Simulation summary

- rhombohedral CdAt2 in No. 166: HSE06 computed Eg^dir 2.34 eV, computed Eg^SOC 1.22 eV, computed minimum direct band gap with spin-orbit coupling 1.42 eV
- orthorhombic Cr-Au-Al compound CrAu14Al in No. 38: r²SCAN DOS(EF) 0.30 per eV per atom
- tetragonal Sc-Mg-Zr compound ScMgZr in No. 129: r²SCAN wavelength of the reflectance dip 440 nm, reflectivity at the dip wavelength 51 %
- SrMg2Zr2O7 in Imm2, on the lattice of SrMg2Ti2O7: DD-RSH-CAM computed smallest valence-to-conduction band gap at the same k-point 7.217 eV
- rhombohedral Tl6PoO6 in No. 148: HSE06 computed band-gap energy 2.09 eV
- monoclinic La6Rh3Te (lanthanum rhodium telluride) in No. 11: r²SCAN+rVV10 net magnetization 0.00 μ_B/atom
- orthorhombic CaYIr6B4 (calcium yttrium iridium boride) in No. 47: r²SCAN electronic density of states N(EF) with SO coupling 0.25 per eV per atom, spin-orbit-corrected cohesive energy E_coh 6.45 eV atom⁻¹
- cubic Cs-Na-Bi compound CsNa2Bi in No. 225: r²SCAN average volume per atom 34.6 Å3/atom
- triclinic C8H14ClGaN6S2 in No. 2, gallium-site vacancy: r²SCAN+rVV10 with HSE06 band edges (0/−1) acceptor level above the valence band 0.80 eV, (0/−1) acceptor level below the conduction band 1.47 eV
- tetragonal Ca-Y-Pt compound Ca4YPt5 in No. 123: r²SCAN Drude plasma frequency 4.80 eV, √⟨v_F²⟩ 9.80 ×10⁵ m/s, resistivity–mean free path product (ρλ) 21.5 ×10⁻¹⁶ Ω m², lowest plasma frequency ωp 4.47 eV, max. plasma freq. 4.96 eV, ρλ along the most favorable axis 19.9 ×10⁻¹⁶ Ω m²
- orthorhombic BaSrGa4O8 (barium strontium gallium oxide) in No. 44: r²SCAN one-dimensional rms displacement of Ba atoms at 0 K 0.041 Å, one-dimensional rms displacement of Sr atoms at 0 K 0.040 Å, one-dimensional rms displacement of Ga atoms at 0 K 0.038 Å, one-dimensional rms displacement of O atoms at 0 K 0.061 Å
- monoclinic YSnTe3 (yttrium tin telluride) in No. 12: r²SCAN+rVV10 ΔHf -0.89 eV atom⁻¹
- ZnSn2Se4 in C2: r²SCAN+rVV10 energy above hull (E_hull) 112 meV/atom, E_coh 3.23 eV atom⁻¹, mass density 5.14 g/cm^3, energy of formation including the spin-orbit interaction -0.447 eV atom⁻¹
- hexagonal Fe-Co-Pt compound FeCoPt in No. 187: SevenNet-l3i5 (machine-learned potential) lowest optical-branch frequency at the BZ center (negative for an imaginary mode) 54.29 1/cm
- tetragonal CdZnGeSe4 in No. 82, -1.2% [100] uniaxial strain: GGA-PBEsol (remark: doubtful) εs 11.8
- tetragonal ZnIn2SnSb4 (zinc indium tin antimonide) in No. 121, free carriers (electrons): HSE06 + spin-orbit coupling Seebeck coefficient at 900 K and a carrier concentration of 1e+18 cm⁻³ -171 μV K⁻¹, Seebeck coefficient at 900 K and a carrier concentration of 1e+19 cm⁻³ -222 μV K⁻¹, Seebeck coefficient at 900 K and a carrier concentration of 1e+20 cm⁻³ -146 μV K⁻¹
- rhombohedral antimony: GGA-PBEsol compression modulus 42 GPa [measured: bulk modulus = 42 GPa (trigonal)]
- Ba4PoTe3 in Pm-3m, +0.8% biaxial strain in the (001) plane: HSE06 computed smallest valence-to-conduction band gap at the same k-point 2.263 eV
- Bi2(SeO3)3 in P21/c, electrons: HSE06 Seebeck coefficient at 900 K and a carrier concentration of 1e+18 cm⁻³ -729 μV K⁻¹, Seebeck coefficient at 900 K and a carrier concentration of 1e+19 cm⁻³ -531 μV K⁻¹, Seebeck coefficient at 900 K and a carrier concentration of 1e+20 cm⁻³ -333 μV K⁻¹, Seebeck coefficient at 900 K and a carrier concentration of 1e+21 cm⁻³ -140 μV K⁻¹
- Ta6W5Rh in Immm: r²SCAN ⟨q_Bader⟩(Ta) 0.81 e, ⟨q_Bader⟩(W) -0.71 e, ⟨q_Bader⟩(Rh) -1.33 e
- Sr2BN2Cl in Pnma, holes: r²SCAN + spin-orbit coupling Seebeck coefficient at room temperature and a carrier concentration of 1e+18 cm⁻³ 687 μV K⁻¹, Seebeck coefficient at room temperature and a carrier concentration of 1e+19 cm⁻³ 489 μV K⁻¹, Seebeck coefficient at room temperature and a carrier concentration of 1e+20 cm⁻³ 294 μV K⁻¹, Seebeck coefficient at room temperature and a carrier concentration of 1e+21 cm⁻³ 115 μV K⁻¹
- CsCl-type RhGa: HSE06 + spin-orbit coupling thermopower S (undoped, T = 300 K) -3 μV K⁻¹, thermopower S (undoped, T = 600 K) -6 μV K⁻¹, thermopower S (undoped, T = 900 K) -9 μV K⁻¹
- La2Ge2Se in R-3m: r²SCAN+rVV10 abs(CQ) for Ge 53.1 MHz, Ge NQR frequency ν_NQR (highest line) 8.85 MHz, electric field gradient (EFG) Vzz at selenium nuclei -1.89 ×10²¹ V/m², η of the EFG at Se 0.00
- monoclinic CrAmO6 (chromium americium oxide) in No. 5: r²SCAN+rVV10 C44 20.0 GPa, C55 15.4 GPa, C66 27.5 GPa, C15 -4.4 GPa, C25 3.8 GPa, C35 -4.6 GPa
- BaPdAuBi2 in P21/m: r²SCAN+rVV10 ΔHf -0.64 eV atom⁻¹
- monoclinic copper(II) tantalate in No. 14, temperature: 300: HSE06 (remark: without scattering by spins) largest eigenvalue of the κl tensor at room temperature (HSE06 + BTE) 4.53 W/m·K, isotropic average of κl at room temperature in the absence of isotopic disorder (HSE06 Boltzmann transport calculation) 4.19 W/m·K, phonon thermal conductivity along a at room temperature from the BTE with HSE06 force constants 4.32 W/m·K, κ_lat along the b axis at room temperature from the phonon Boltzmann equation in HSE06 4.08 W/m·K, HSE06 lattice thermal conductivity κ_lat in the c direction at room temperature from the phonon Boltzmann equation 4.13 W/m·K
- tetragonal HgAl2Po4 in No. 82, +3% biaxial strain parallel to (001): HSE06 computed band-gap energy 0.80 eV
- tetragonal Sr-La-Sn compound SrLa2Sn2 in No. 127: HISS density of states within about 0.2 eV of the Fermi energy 0.352 states/eV per atom
- amorphous In50Sn27Ga14Al9 oxide: r²SCAN+rVV10 (remark: a learned potential made the glass) ε∞ 4.15, static dielectric constant ε0 16.2
- A15 Cr3Ge, -2% biaxial strain parallel to (001): HSE06 lowest optical-branch frequency at the BZ center (negative for an imaginary mode) 158.5 1/cm
- trigonal ordered Ge0.4375Si0.5625 in No. 156: PET-OMat-S (machine-learned potential) average volume per atom 21.8 Å3/atom
- tetragonal Pt-Ni-Hg compound Pt4NiHg in No. 123: HSE06 (remark: doubtful) net magnetization 0.31 μ_B/atom